Calculated properties

compound, symmetry, method, remark, result
KAlTe2, P3m1, SevenNet-0 (machine-learned potential), -, unit cell volume (4 atoms) 158.7 Å³
wurtzite magnesium monosulfide, "P63mc, no. 186", PET-OMAD-S (machine-learned potential), -, unit cell volume (4 atoms) 90.15 Å³
TiPt2Al5, I4/mmm, EAM (force field), doubtful: it relaxed to a cell whose proportions differ from the given one's by over 8%, unit cell volume 253.9 Å³; number of atoms in the cell 16
Ta4NbW3C4, Pm, GGA-PBEsol, -, unit cell volume 157.4 Å³; number of atoms in the cell 12
ordered Hf0.75Ti0.25RhSi, "Cm, no. 8", PET-OMAD-S (machine-learned potential), -, unit cell volume 724.3 Å³; number of atoms in the cell 48
SrMg2PtGa, I4mm, SevenNet-0 (machine-learned potential), -, unit cell volume (Z = 2) 236.8 Å³
Au1 Cu2 Sn1, "F-43m, no. 216", GGA-PBE, -, unit cell volume 266.0 Å³; number of atoms in the cell 16
Cs2AgBiCl6 double perovskite, Fm-3m, r2SCAN+rVV10, -, unit cell volume (Z = 4) 1232 Å³
Ge1 Pb1 Pd5, "R3m, no. 160", GGA-PBE, -, unit cell volume (hexagonal axes) 374.4 Å³; number of formula units Z 3; volume per atom 17.83 Å³
ScAuAl, P63mc, PET-OMat-S (machine-learned potential), -, unit cell volume (Z = 2) 111.3 Å³
Al2 In2 P3 Sb1, "Cm, no. 8", r2SCANh, -, unit cell volume 396.0 Å³; number of formula units Z 2
In2PdNi, P4/mmm, r²SCAN, -, unit cell volume (Z = 1) 65.51 Å³
Cd1 Ge1 S4 Tl2, "I-42m, no. 121", GGA-PBEsol, -, unit cell volume 381.4 Å³; number of atoms in the cell 16; volume per atom 23.84 Å³
Ca1 Ga2 Pb2 Zr1, "Amm2, no. 38", GGA-PBE, -, unit cell volume (Z = 2) 306.5 Å³
As1 Fe2 Ni1, "I-4, no. 82", GGA-PBEsol, -, unit cell volume (32 atoms) 374.4 Å³
Mg1 Se2 Zn1, "P3m1, no. 156", PET-OMat-S (machine-learned potential), -, unit cell volume 101.2 Å³; number of formula units Z 1
L12 CrPt3, Pm-3m, LAK, -, unit cell volume 61.48 Å³; number of formula units Z 1
Ba2 H7 Tc1, "Cm, no. 8", r²SCAN, -, unit cell volume 285.7 Å³; number of atoms in the cell 20; volume per atom 14.29 Å³
ordered Si0.75Ge0.25O2, "R-3, no. 148", rigid-ion Morse (force field), -, "unit cell volume (hexagonal axes, 36 atoms) 296.8 Å³"
Ca7 Na1 O16, "P1, no. 1", r2SCAN0, -, unit cell volume (Z = 1) 297.1 Å³; volume per atom 12.38 Å³
D019 Ni3In, -, r²SCAN, -, unit cell volume (Z = 2) 101.3 Å³; volume per atom 12.66 Å³
F7 Mn1 Na2 Pd1, "Imma, no. 74", PBE+U, -, unit cell volume (Z = 4) 623.5 Å³
Cr1 O7 Rb1 V2, "P2/c, no. 13", r2SCAN+U, -, unit cell volume (22 atoms) 275.9 Å³; volume per atom 12.54 Å³
Al10 V1, "Fd-3m, no. 227", r²SCAN, -, unit cell volume (176 atoms) 2946 Å³
Co1 Fe2 Ni1, "I4/mmm, no. 139", GGA-PBE, -, unit cell volume (Z = 2) 90.60 Å³
TiNi2, Fd-3m, LDA, -, unit cell volume 280.9 Å³; number of atoms in the cell 24
Cu1 S1 Y2, "Cmcm, no. 63", r²SCAN, -, unit cell volume (16 atoms) 344.8 Å³
Nd2FeHgGe2, Pnma, GGA-PBE, -, unit cell volume (24 atoms) 528.0 Å³; volume per atom 22.00 Å³
LaCu2Si2, Fmmm, LDA, -, unit cell volume 323.2 Å³; number of atoms in the cell 20; volume per atom 16.16 Å³
In3Al2Sb5, I-4m2, LAK, -, unit cell volume (20 atoms) 692.9 Å³
Al1 Ga1 S6 Sc2, "Cm, no. 8", r²SCAN, -, unit cell volume 405.9 Å³; number of formula units Z 2
Hf3 Pt1 S3 Se5, "P3m1, no. 156", r2SCAN+rVV10, -, unit cell volume 278.2 Å³; number of formula units Z 1